compound & space group & method & result \\
\hline
tetragonal MgZr$_9$In$_2$ & P4/mmm, #123 & r²SCAN & Zr 4d projected DOS at the Fermi level (states/eV per Zr atom) 1.05; In 5s projected DOS at the Fermi level (states/eV per In atom) 0.017; In 5p projected DOS at the Fermi level (states/eV per In atom) 0.19 \\
orthorhombic Pr$_3$Ru$_2$Ge$_2$ & Pbcm, #57 & r²SCAN & Pr 5d projected DOS at the Fermi level (states/eV per Pr atom) 0.32; Ru 4d projected DOS at the Fermi level (states/eV per Ru atom) 0.41; Ge 4s projected DOS at the Fermi level (states/eV per Ge atom) 0.016; Ge 4p projected DOS at the Fermi level (states/eV per Ge atom) 0.23 \\
cubic Cu$_3$Ir$_4$O$_{12}$ & Im-3, #204 & r2SCAN+U & Cu 3d projected DOS at the Fermi level (states/eV per Cu atom) 0.052; Ir 5d projected DOS at the Fermi level (states/eV per Ir atom) 1.00; O 2p projected DOS at the Fermi level (states/eV per O atom) 0.30 \\
orthorhombic Ni$_6$B$_2$As & Immm, #71 & r²SCAN & Ni 3d projected DOS at the Fermi level (states/eV per Ni atom) 0.59; B 2p projected DOS at the Fermi level (states/eV per B atom) 0.26; As 4s projected DOS at the Fermi level (states/eV per As atom) 0.053; As 4p projected DOS at the Fermi level (states/eV per As atom) 0.31 \\